Computed values

Crystal & Space group & Functional & Result \\
\hline
hafnium germanate (HfGeO4) & Cmmm & DFT (PBEsol) & cell volume V (Z = 2) 131.1 Å³ \\
MgTi2P2Cl2 & Cm & DFT (PBEsol) & cell volume V (14 atoms) 260.7 Å³; volume per atom 18.62 Å³ \\
lanthanum oxyselenide (La2O2Se) & P-3m1 & MACE-MPA-0 (machine-learned potential) & cell volume V 104.3 Å³; number of formula units Z 1 \\
L12 Pt3In & Pm-3m & DFT (PBE) & cell volume V (4 atoms) 66.28 Å³; volume per atom 16.57 Å³ \\
TlBa2BiS4 & C2/m & r2SCAN+rVV10 & cell volume V 972.5 Å³; number of atoms in the cell 32; volume per atom 30.39 Å³ \\
rubidium oxalate (Rb2C2O4) & Pbam & r2SCAN meta-GGA & cell volume V (16 atoms) 256.8 Å³; volume per atom 16.05 Å³ \\
AlIn5N6 & P31m & DFT (PBE) & cell volume V 180.5 Å³; number of atoms in the cell 12 \\
Au3Sn & P6_3/mmc & r2SCAN meta-GGA & cell volume V 154.8 Å³; number of atoms in the cell 8; volume per atom 19.35 Å³ \\
SLAO (SrLaAlO4) & I4mm & DFT (PBE) & cell volume V (14 atoms) 181.6 Å³ \\
YInGaAlN4 & Cm & r2SCAN meta-GGA & cell volume V (Z = 2) 221.1 Å³ \\
CoNi3Au2Cu2N2 & Fmmm & SevenNet-0 (machine-learned potential) & cell volume V 466.6 Å³; number of formula units Z 4 \\
Ca3Cu3Ga8 & C2/m & r2SCAN meta-GGA & cell volume V (Z = 2) 501.2 Å³ \\
MgZnCuInS4 & I-4 & r2SCAN+D3(BJ)-ATM & cell volume V (Z = 2) 334.4 Å³; volume per atom 20.90 Å³ \\
In5As2Sb3 & R-3m & r2SCAN meta-GGA & cell volume V (hexagonal axes) 782.3 Å³; number of formula units Z 3 \\
marcasite-type chromium diantimonide & - & r2SCAN meta-GGA & cell volume V (6 atoms) 140.6 Å³; volume per atom 23.43 Å³ \\
TiTaIr2 & P4/mmm & DFT-LDA & cell volume V 59.53 Å³; number of atoms in the cell 4 \\
OsSbSe & P2_1/c & r2SCAN meta-GGA & cell volume V (Z = 4) 241.9 Å³ \\
CaScAl3O7 & P2_1/c & HSE06 hybrid DFT & cell volume V (48 atoms) 649.9 Å³ \\
copper gallium telluride (CuGaTe2) & Pm & rev-vdW-DF2 & cell volume V (4 atoms) 103.3 Å³; volume per atom 25.82 Å³ \\
LuAlCl6 & C2 & PET-OMAD-S+D3(BJ) (machine-learned potential) & cell volume V 386.3 Å³; number of formula units Z 2 \\
Sc2C3N6 & C2/m & MS1 & cell volume V 245.1 Å³; number of formula units Z 2; volume per atom 11.14 Å³ \\
K2Ge2Cl3Br3 & P-4m2 & DFT (PBEsol) & cell volume V 296.4 Å³; number of formula units Z 1 \\
LuYSc2O6 & Pmn21 & r2SCAN meta-GGA & cell volume V (Z = 2) 241.4 Å³; volume per atom 12.07 Å³ \\
MgCd2Se3 & P3m1 & DFT (PBEsol) & cell volume V 165.2 Å³; number of formula units Z 1; volume per atom 27.53 Å³ \\